First-principles data

compound; symmetry; system; method; maximum PF/τ at room temperature [×10¹⁰ W/(m K² s)]; maximum PF/τ at 600 K [×10¹⁰ W/(m K² s)]; maximum PF/τ at 900 K [×10¹⁰ W/(m K² s)]
Sr3Al2As4; C2/c, No. 15; hole-type charge carriers; HSE06+SOC; 3.3; 8.4; 14